Simulation summary

* KMnTe2 (I-4m2): r2SCAN meta-GGA volume of the unit cell (Z = 2) 269.2 Å³
* tetragonal TaAg3 (P4/nmm): r2SCAN meta-GGA volume of the unit cell (Z = 2) 139.2 Å³
* WBiBr (P-6m2): rev-vdW-DF2 volume of the unit cell 140.5 Å³, number of formula units Z 2
* cubic MnS2 (Pa-3): DFT (PBE) volume of the unit cell (Z = 4) 168.2 Å³, volume per atom 14.02 Å³
* tetragonal AuBiF4 (I41/amd): HSE12s volume of the unit cell (Z = 4) 375.1 Å³
* Zr5SSe9 (P3m1): rVV10 volume of the unit cell (15 atoms) 386.1 Å³
* hexagonal YTlSeTe (P-6m2): DFT-LDA volume of the unit cell (Z = 2) 231.9 Å³
* tetragonal Hf3Ni4 (I4/mmm): r2SCAN+rVV10 volume of the unit cell 209.1 Å³, number of formula units Z 2
* hexagonal CsMnF4 (P-62m): r2SCAN+U+rVV10 volume of the unit cell (18 atoms) 304.4 Å³, volume per atom 16.91 Å³
* tetragonal CaCuNiP2 (I-4m2): HSE06 hybrid DFT volume of the unit cell (10 atoms) 146.8 Å³
* monoclinic Ag2ReI2Cl4 (P21/c): r2SCAN+rVV10 volume of the unit cell (Z = 2) 501.8 Å³, volume per atom 27.88 Å³
* orthorhombic Cs3Mn2CrF12 (Amm2): PET-OMat-S (machine-learned potential) volume of the unit cell (36 atoms) 667.6 Å³
* tetragonal LiYTe2 (I41/amd): AM05 volume of the unit cell 445.3 Å³, number of atoms in the cell 16, volume per atom 27.83 Å³
* tetragonal TiMg (P4/nmm): GAM volume of the unit cell 77.26 Å³, number of atoms in the cell 4, volume per atom 19.31 Å³
* c-Zr3N4: DFT (PBEsol) volume of the unit cell 301.0 Å³, number of formula units Z 4
* monoclinic NiPdIr4Si4 (C2/m): DFT (PBEsol) volume of the unit cell 276.0 Å³, number of formula units Z 2, volume per atom 13.80 Å³
* Hf5C2N3 (C2/m): DFT (PBE) volume of the unit cell (20 atoms) 240.5 Å³
* trigonal Zn(BF4)2 (P-3): r2SCAN+rVV10 volume of the unit cell (Z = 1) 126.1 Å³
* In3Al3P2As4 (C222): MACE-MPA-0 (machine-learned potential) volume of the unit cell (Z = 2) 607.4 Å³
* tetragonal CaGeN (P4/nmm): HSE06 hybrid DFT volume of the unit cell (Z = 2) 95.03 Å³
* monoclinic Sr2AuAsO6 (C2/m): r2SCAN meta-GGA volume of the unit cell 264.9 Å³, number of atoms in the cell 20
* rhombohedral ScAsO3 (R3m): r2SCAN meta-GGA volume of the unit cell (hexagonal axes) 218.0 Å³, number of formula units Z 3
* trigonal PtRu2 (P-3m1): r2SCAN meta-GGA volume of the unit cell 42.45 Å³, number of atoms in the cell 3
* orthorhombic La2InGa2 (Pmmm): r2SCAN meta-GGA volume of the unit cell (Z = 2) 269.4 Å³